Computed values

Formula	Space group	Case	Theory	Remark	Result
Sr₃AsN	Pnma, orthorhombic	-	r²SCAN+rVV10	-	field gradient Vzz (As) 3.18 ×10²¹ V/m²; field gradient's asymmetry (As) 0.89; quadrupole coupling size (As) 23.9 MHz; highest NQR line (As) 13.4 MHz; field gradient Vzz (N) 0.45 ×10²¹ V/m²; field gradient's asymmetry (N) 0.78
LuOI	P4/nmm, tetragonal	at a temperature of 300 K	r²SCAN+rVV10	-	frequency below which heat is carried in 100 nm grains (50%) 74 cm-1; frequency below which heat is carried in 100 nm grains (90%) 435 cm-1
Hf₂IrRhCo₂Ga₂	P4̄m2, tetragonal	-	OFR2	-	density of states within about 0.4 eV of the Fermi level 0.319 states/eV per atom; spin polarisation near the Fermi level 72.76 %; largest spin moment on one atom 1.042 μB
Ti₃Si₂	P4/mbm, tetragonal	-	r²SCAN	-	vibrational free energy (50 K) 51 meV/atom; vibrational free energy (100 K) 50 meV/atom; vibrational free energy (200 K) 42 meV/atom; vibrational free energy (298 K) 24 meV/atom; vibrational free energy (600 K) -70 meV/atom; vibrational free energy (1000 K) -252 meV/atom
Pm-3m CoAl(100) on Fm-3m MgO(100)	-	-	r²SCAN+rVV10	this method failed a lab check: work of separation	work of separation 1.55 J/m²
BiTa2O6F	Imma	-	r²SCAN shifted to the HSE06 gap + spin-orbit coupling	-	refractive index at 589 nm (along a) 2.30; refractive index at 589 nm (along b) 2.27; refractive index at 589 nm (along c) 2.23
MgCo₂B₆	Immm, orthorhombic	-	r²SCAN	-	permittivity at 633 nm (ε1) -1.4; permittivity at 633 nm (ε2) 21
ordered Cd₀.₈Hg₀.₂S₀.₆Te₀.₄	R3m, rhombohedral	sheared by +2.25% between the [112̄0] and [11̄00] axes	GGA-PBEsol	-	lowest optical phonon at the zone centre (negative if imaginary) 20.00 cm⁻¹
In₂Te₃	Cm, monoclinic	-	r²SCAN+rVV10	elastically unstable	elastic constant (C11) 66.0 GPa; elastic constant (C12) 15.2 GPa; elastic constant (C13) 12.3 GPa; elastic constant (C22) 63.6 GPa; elastic constant (C23) 5.7 GPa; elastic constant (C33) 28.8 GPa
InAl₂P₃	Cc, monoclinic	missing indium atom	r²SCAN with HSE06 band edges	further charges may be stable	transition level above valence band (-2/-3) 1.69 eV; transition level below conduction band (-2/-3) 0.63 eV
Y₃BiO₇	Cmcm, orthorhombic	-	r²SCAN	-	volume 13.8 Å³/atom
MgSiB₄	Cmmm, orthorhombic	-	MACE-MPA-0 (machine-learned potential)	-	formation energy 0.11 eV/atom